chalcopyrite CuGaS2 [I-42d], element: Cu by harmonic phonons in HSE06 (as a correction to r²SCAN's) -> ω_upper/ω_lower of the lowest phonon gap (HSE06, 1 if none) 1.22, E_ZPE from HSE06 phonons 40.2 meV per atom, HSE06 vibrational entropy S_vib at 298 K 118.0 J/(mol K), harmonic vibrational specific heat Cv at T = 298 K calculated with HSE06 89.6 J/(mol K), centroid of the Cu partial vibrational density of states (VDOS) in HSE06 113 cm-1, Cu mean force constant ⟨F⟩ from HSE06 60 N/m; vs experiment: heat capacity 89.2 J/(mol K) (single crystal)
Mg2N2Sr [P-3m1] by harmonic phonons in HSE06 (as a correction to r²SCAN's) -> ω_upper/ω_lower of the lowest phonon gap (HSE06, 1 if none) 1.00, E_ZPE from HSE06 phonons 60.1 meV per atom, HSE06 vibrational entropy S_vib at 298 K 98.5 J/(mol K), harmonic vibrational specific heat Cv at T = 298 K calculated with HSE06 100.0 J/(mol K)